First-principles data

[r2SCAN meta-GGA] TiNiPd2 (space group P4/mmm): L* value = 86, colour parameter a* = -2, CIE 1976 b* coordinate = 1, CIELAB chroma C* = 2
[r2SCAN meta-GGA] TaPdPt4 (space group C2/m): L* value = 81, colour parameter a* = 2, CIE 1976 b* coordinate = -1, CIELAB chroma C* = 2
[r2SCAN meta-GGA] ErSnGe (space group Cmcm): L* value = 77, colour parameter a* = 4, CIE 1976 b* coordinate = 2, CIELAB chroma C* = 4
[r2SCAN meta-GGA] Y4Ni3Zn (space group Pmm2): L* value = 80, colour parameter a* = 0.00, CIE 1976 b* coordinate = 2, CIELAB chroma C* = 2
[r2SCAN meta-GGA] Mg2AgGaAl (space group P2_1/m): L* value = 88, colour parameter a* = -2, CIE 1976 b* coordinate = -3, CIELAB chroma C* = 4
[r2SCAN meta-GGA] Pd7Bi2Te2 (space group C2/m): L* value = 77, colour parameter a* = 0.00, CIE 1976 b* coordinate = 4, CIELAB chroma C* = 4
[r2SCAN meta-GGA] Ir2SnSi (space group Pmmn): L* value = 76, colour parameter a* = 0.00, CIE 1976 b* coordinate = 3, CIELAB chroma C* = 3
[r2SCAN meta-GGA] BaIn3Ga (space group Cmcm): L* value = 82, colour parameter a* = -2, CIE 1976 b* coordinate = -5, CIELAB chroma C* = 5
[r2SCAN meta-GGA] Zr2Rh5Si (space group Pbam): L* value = 79, colour parameter a* = 0.00, CIE 1976 b* coordinate = 1, CIELAB chroma C* = 1
[r2SCAN meta-GGA] Mg2Pt2In (space group P4/mbm): L* value = 87, colour parameter a* = 1, CIE 1976 b* coordinate = 6, CIELAB chroma C* = 6
[r2SCAN meta-GGA] BaAgAuZn2 (space group Imm2): L* value = 84, colour parameter a* = 3, CIE 1976 b* coordinate = 2, CIELAB chroma C* = 4
[r2SCAN meta-GGA] ScIrPtGa (space group Pmmm): L* value = 75, colour parameter a* = 2, CIE 1976 b* coordinate = -2, CIELAB chroma C* = 3
[r2SCAN meta-GGA] La3Mg2In4 (space group C2/m): L* value = 78, colour parameter a* = 1, CIE 1976 b* coordinate = 1, CIELAB chroma C* = 1
[r2SCAN meta-GGA] HfMo2Al2 (space group P4/mbm): L* value = 75, colour parameter a* = -1, CIE 1976 b* coordinate = -3, CIELAB chroma C* = 3
[r2SCAN meta-GGA] TaRh2Pd (space group P4/mmm): L* value = 82, colour parameter a* = 2, CIE 1976 b* coordinate = -2, CIELAB chroma C* = 2
[r2SCAN meta-GGA] LiEuCo4P4 (space group P4/mmm): L* value = 75, colour parameter a* = 1, CIE 1976 b* coordinate = 8, CIELAB chroma C* = 8
[r2SCAN meta-GGA] LaRu2Sn2 (space group I4/mmm): L* value = 72, colour parameter a* = 0.00, CIE 1976 b* coordinate = 1, CIELAB chroma C* = 1
[r2SCAN meta-GGA] Mn6AlSi (space group P4/mmm): L* value = 77, colour parameter a* = 0.00, CIE 1976 b* coordinate = 2, CIELAB chroma C* = 2
[r2SCAN meta-GGA] Ir3ZnAl2 (space group P4/mmm): L* value = 72, colour parameter a* = -1, CIE 1976 b* coordinate = 2, CIELAB chroma C* = 2
[r2SCAN meta-GGA] TiTa3Ru4 (space group Pmmm): L* value = 77, colour parameter a* = -2, CIE 1976 b* coordinate = -5, CIELAB chroma C* = 5
[r2SCAN meta-GGA] NbGe2 (space group Fddd): L* value = 79, colour parameter a* = 0.00, CIE 1976 b* coordinate = 4, CIELAB chroma C* = 4
[r2SCAN meta-GGA] HfNi3 (space group R-3m): L* value = 81, colour parameter a* = 0.00, CIE 1976 b* coordinate = -3, CIELAB chroma C* = 3
[r2SCAN meta-GGA] Ti4CuAu3 (space group P4mm): L* value = 81, colour parameter a* = -4, CIE 1976 b* coordinate = 11, CIELAB chroma C* = 12
[r2SCAN meta-GGA] Hf6RhAs2 (space group P-62m): L* value = 78, colour parameter a* = 3, CIE 1976 b* coordinate = 3, CIELAB chroma C* = 4